DFT results

Calculations on Sr<sub>2</sub>AgMoO<sub>6</sub> in P2<sub>1</sub>/c, no. 14 with r²SCAN yield a maximum spin moment within an atomic sphere of 0.36 μ_B and an energy difference E<sub>non</sub>-AM − E<sub>AM</sub> between the most stable non-altermagnetic and altermagnetic orders of -22 meV per magnetic atom.
Calculations on RbGd<sub>2</sub>CuS<sub>4</sub> in Cmcm, no. 63 with r²SCAN yield a maximum spin moment within an atomic sphere of 6.95 μ_B and an energy difference E<sub>non</sub>-AM − E<sub>AM</sub> between the most stable non-altermagnetic and altermagnetic orders of -3.5 meV per magnetic atom.